Simulation summary

formula	symmetry	system	functional	remark	result
Cu₂GaSe₂S	No. 9	-	r²SCAN	-	density of states at the Fermi energy 0.50 per eV per atom
La₂YNi₉	No. 166	-	r²SCAN	metallic, and in good metals electrons carry most of the heat	K/G 2.79; longitudinal sound velocity v_L 4.75 km s⁻¹; v_t 2.34 km s⁻¹; Debye sound velocity v_D 2.63 km s⁻¹; Debye temp. 319 K; κ_min 0.87 W m⁻¹ K⁻¹
Cs₂PaCl₂F₄	No. 12	-	r²SCAN+rVV10	-	hull distance 75 meV per atom; E_coh 4.91 eV atom⁻¹; crystallographic density D_x 4.66 g cm⁻³; heat of formation with spin-orbit effects included -3.285 eV atom⁻¹
CsKIn₂Sb₈	No. 5	-	r²SCAN+rVV10	-	magnetic moment per atom 0.00 μB/atom
HgInAsSe	No. 160	As-on-Se antisite	r²SCAN+rVV10 with HSE06 band edges	-	(0/−) acceptor level above the valence band 0.02 eV; (0/−) acceptor level below the conduction band 0.18 eV
monoclinic zirconium oxide	No. 14	complex of Hf at the Zr position and Ta at the Zr position	HSE06	-	(+/0) donor level above the valence band 4.57 eV; (+/0) donor level below the conduction band 0.63 eV
Co₂(SeO₃)F₂	No. 62	calculated at 600 K	r²SCAN+U	-	a-axis phonon thermal conductivity κ_ph 2.5 W m⁻¹ K⁻¹; b-direction phonon thermal conductivity k_ph 3.6 W m⁻¹ K⁻¹; c-axis lattice thermal conductivity 2.1 W m⁻¹ K⁻¹
P4/nmm LaCuOSe(100) with a C2/m Ga₂O₃(100) overlayer	-	-	r²SCAN+rVV10 with HSE06 band edges	-	valence band offset E_v(film) − E_v(substrate) -3.05 eV; conduction band offset E_c(film) − E_c(substrate) -1.51 eV
Ag₃V₄O₁₂	No. 1	-	r²SCANh	-	energy gap at the r²SCANh level 0.63 eV; ΔE_g (smallest vertical gap minus band gap, r²SCANh) 0.00 eV
Ba2GeTe2F2	P-4m2	-	r²SCAN+rVV10 shifted to the HSE06 gap	-	calculated absorption onset energy minus bandgap 0.65 eV; direct absorption onset at α = 10 μm⁻¹ 2.21 eV; direct absorption coefficient at 589 nm 5.9 per μm; η_max of an ideal 0.5 μm thick solar cell (direct transitions only) 15.3 %
Ti₂VC₃	No. 71	-	isotropic Eliashberg theory in r²SCAN	-	T_c (isotropic Migdal–Eliashberg) 4.0 K
CaRu₂Ge₂	No. 139	-	r²SCAN	-	ρ (I ∥ a) at room temperature 22 uOhm cm; ρ_c(300 K) 43 uOhm cm
Sn2GePb5	Pm	+3% biaxial strain in the (001) plane	r²SCAN	-	lowest q = 0 optical phonon frequency ν_opt (minus sign if imaginary) 16.81 1/cm
crystalline AgIr electrode on a-ZrO₂, with 4.5 interfacial O atoms per nm²	-	-	r²SCAN with HSE06 band edges	a learned potential made the glass; doubtful	p-type barrier height 2.34 eV
MgMnPt₂N	No. 123	-	LDA+SOC	not the ground state	DOS within ~0.2 eV of E_F 0.699 states/eV per atom; largest local spin magnetic moment μ_spin 2.097 μB; highest atom-resolved orbital moment m_L in absolute value 0.047 μB
CePtGe	No. 59	neutral missing Ce atom, under Ce-rich growth conditions, 2a site at x = 0.25, y = 0.25, z = 0.2	r²SCAN	-	energy of formation 3.81 eV